- MnRuPdAl (F-43m): r2SCAN meta-GGA rigidity modulus 83.6 GPa, Young's modulus 218 GPa, Poisson ratio 0.30, crystal density 8.67 g/cc, bulk modulus under hydrostatic loading 185 GPa, A^U 0.85
- Sr₃IrSn₃ (C2/m): r2SCAN meta-GGA rigidity modulus 24.0 GPa, Young's modulus 61.4 GPa, Poisson ratio 0.28, crystal density 6.36 g/cc, bulk modulus under hydrostatic loading 45.9 GPa, A^U 0.40
- Ta2NbPt3 (Pmma): r2SCAN meta-GGA rigidity modulus 125 GPa, Young's modulus 323 GPa
- AuSn₂P (R-3m): r2SCAN meta-GGA rigidity modulus 38 GPa, Young's modulus 98 GPa
- YNi₅B₂ (Immm): r2SCAN meta-GGA rigidity modulus 93.0 GPa, Young's modulus 241 GPa, Poisson ratio 0.29, crystal density 7.61 g/cc, bulk modulus under hydrostatic loading 195 GPa, A^U 0.71
- CaLa₄Au₅ (P4/mmm): r2SCAN meta-GGA rigidity modulus 21.5 GPa, Young's modulus 58.0 GPa, Poisson ratio 0.35, crystal density 9.99 g/cc, bulk modulus under hydrostatic loading 64.8 GPa, A^U 0.01
- CuNb2Te4 (P21/m): r2SCAN+rVV10 rigidity modulus 34 GPa, Young's modulus 87 GPa
- BiHg₃Se₄Br (P6₃mc): r2SCAN+rVV10 rigidity modulus 15 GPa, Young's modulus 38 GPa
- Co2GeS4 (I-4): r2SCAN meta-GGA rigidity modulus 31 GPa, Young's modulus 78 GPa
- rock-salt CeN: r2SCAN meta-GGA rigidity modulus 80 GPa, Young's modulus 196 GPa
- VMo₇ (P4/mmm): r2SCAN meta-GGA rigidity modulus 120 GPa, Young's modulus 313 GPa, Poisson ratio 0.30, crystal density 9.78 g/cc, bulk modulus under hydrostatic loading 264 GPa, A^U 0.32
- Pd₅CuZn₆ (Cmmm): r2SCAN meta-GGA rigidity modulus 53.9 GPa, Young's modulus 145 GPa, Poisson ratio 0.34, crystal density 9.95 g/cc, bulk modulus under hydrostatic loading 154 GPa, A^U 1.4
- Eu6TeO12 (R-3): r2SCAN meta-GGA rigidity modulus 65.7 GPa, Young's modulus 170 GPa, Poisson ratio 0.30, crystal density 7.48 g/cc, bulk modulus under hydrostatic loading 139 GPa, A^U 0.06
- ScNiB2 (Pnma): r2SCAN meta-GGA rigidity modulus 148 GPa, Young's modulus 354 GPa
- CeHf₃O₈ (P-1): r2SCAN meta-GGA rigidity modulus 68 GPa, Young's modulus 173 GPa
- Ir₂MnAl (P4/mmm): r2SCAN meta-GGA rigidity modulus 113 GPa, Young's modulus 290 GPa, Poisson ratio 0.29, crystal density 14.1 g/cc, bulk modulus under hydrostatic loading 231 GPa, A^U 0.80
- TbNiGa₄ (Cmcm): r2SCAN meta-GGA rigidity modulus 54 GPa, Young's modulus 136 GPa
- Cu₄SnAs₄P₆ (R3m): r2SCAN meta-GGA rigidity modulus 45 GPa, Young's modulus 109 GPa
- Th₃Ni₃Sn₄ (I-43d): r2SCAN meta-GGA rigidity modulus 34.7 GPa, Young's modulus 93.4 GPa, Poisson ratio 0.35, crystal density 9.94 g/cc, bulk modulus under hydrostatic loading 101 GPa, A^U 0.00
- Tm₂Sn₂O₇ (Fd-3m): r2SCAN meta-GGA rigidity modulus 107 GPa, Young's modulus 271 GPa, Poisson ratio 0.27, crystal density 8.36 g/cc, bulk modulus under hydrostatic loading 194 GPa, A^U 0.06
- C₁₆H₂₈Mg₃N₂O₂₄ (P-1): r2SCAN+rVV10 rigidity modulus 16.9 GPa, Young's modulus 43.6 GPa, Poisson ratio 0.29, crystal density 1.84 g/cc, bulk modulus under hydrostatic loading 29.1 GPa, A^U 4.3
- La₆Ge₂PS₃ (C2/m): r2SCAN+rVV10 rigidity modulus 42.9 GPa, Young's modulus 107 GPa, Poisson ratio 0.25, crystal density 5.53 g/cc, bulk modulus under hydrostatic loading 72.2 GPa, A^U 0.97
- Ti₅Au₂C₃ (R-3m): r2SCAN meta-GGA rigidity modulus 78.5 GPa, Young's modulus 206 GPa, Poisson ratio 0.31, crystal density 8.47 g/cc, bulk modulus under hydrostatic loading 182 GPa, A^U 0.43
- Ca₂Pt₂Zn₃ (C2/m): r2SCAN meta-GGA rigidity modulus 29.2 GPa, Young's modulus 76.6 GPa, Poisson ratio 0.31, crystal density 8.07 g/cc, bulk modulus under hydrostatic loading 61.7 GPa, A^U 1.5
- AsSeS (C2/m): r2SCAN+rVV10 rigidity modulus 15.2 GPa, Young's modulus 38.9 GPa, Poisson ratio 0.28, crystal density 4.54 g/cc, bulk modulus under hydrostatic loading 27.8 GPa, A^U 2.7
- SrPdSi (P2₁3): r2SCAN meta-GGA rigidity modulus 25.0 GPa, Young's modulus 67.4 GPa, Poisson ratio 0.35, crystal density 5.31 g/cc, bulk modulus under hydrostatic loading 74.6 GPa, A^U 0.60
- Ti₁₂MnAl₃ (P-6m2): r2SCAN meta-GGA rigidity modulus 59 GPa, Young's modulus 151 GPa
- MgNi5As2 (Immm): r2SCAN meta-GGA rigidity modulus 49.8 GPa, Young's modulus 134 GPa, Poisson ratio 0.35, crystal density 7.37 g/cc, bulk modulus under hydrostatic loading 145 GPa, A^U 0.59
- Ti₄WC₅ (R-3m): r2SCAN meta-GGA rigidity modulus 213 GPa, Young's modulus 513 GPa
- Cu2ZnAlTe4 (I-42m): r2SCAN+rVV10 rigidity modulus 18.6 GPa, Young's modulus 50.4 GPa, Poisson ratio 0.35, crystal density 5.68 g/cc, bulk modulus under hydrostatic loading 57.9 GPa, A^U 0.77
- BaMg₅Pd₂ (Immm): r2SCAN meta-GGA rigidity modulus 19.0 GPa, Young's modulus 49.4 GPa, Poisson ratio 0.30, crystal density 4.10 g/cc, bulk modulus under hydrostatic loading 41.2 GPa, A^U 0.30
- CdO (P6₃mc): r2SCAN meta-GGA rigidity modulus 16.3 GPa, Young's modulus 46.5 GPa, Poisson ratio 0.43, crystal density 6.54 g/cc, bulk modulus under hydrostatic loading 107 GPa, A^U 0.14 [observed: CdO (cubic, Fm-3m): density 8150 kg/m³ (298 K); CdO (monteponite, Fm-3m): bulk modulus 148 GPa (298 K, isothermal, K' fixed at 4)]